First-principles data

Co4Ag3 intermetallic [I4/mmm] by GGA-PBEsol → total magnetic moment per atom 0.9 μB per atom
TaWV2S8 (tantalum tungsten vanadium sulfide) [Pmm2], (010) plane strained biaxially by +0.8% by r²SCAN → total magnetic moment per atom 0.2 μB per atom
La2Cu2Se3S [P21] by r²SCAN → total magnetic moment per atom 0.0 μB per atom
Cu2Cr3S5 (copper chromium sulfide) [P6/mmm] by r²SCAN → total magnetic moment per atom 0.0 μB per atom
BiCuVO6 [P-31m] by r2SCAN+rVV10 (remark: the magnetic order is undecided) → total magnetic moment per atom 0.1 μB per atom
CoIrSb6 [Pn-3] by r²SCAN → total magnetic moment per atom 0.0 μB per atom
Fe2NbSb (iron niobium antimonide) [Fm-3m] by r2SCAN+rVV10 → total magnetic moment per atom 0.0 μB per atom
Er3CuAl3Si2 (erbium copper aluminum silicide) [P-62m] by r²SCAN (remark: 4f moments left out) → total magnetic moment per atom 0.0 μB per atom
LuGa3O6 (lutetium gallium oxide) [R3] by r²SCAN → total magnetic moment per atom 0.0 μB per atom
CPN3 [R-3m] by r2SCAN+rVV10 → total magnetic moment per atom 0.0 μB per atom
ZrFe5 [F-43m], at 5 GPa by optB88-vdW → total magnetic moment per atom 1.6 μB per atom
C12H8Br2FeN4 [Pnnm] by r2SCAN+rVV10 → total magnetic moment per atom 0.0 μB per atom
MnSn2SbTe5 [Cmc21] by r2SCAN+rVV10 → total magnetic moment per atom 0.0 μB per atom
NH4Mo3S6·NH3 [P1] by r2SCAN+rVV10 → total magnetic moment per atom 0.0 μB per atom
Cr3Ti3Nb2O16 (chromium titanium niobium oxide) [P1] by r2SCAN+U → total magnetic moment per atom 0.3 μB per atom
LaCrO3 (lanthanum chromite) [Imma] by r2SCAN+U → total magnetic moment per atom 0.0 μB per atom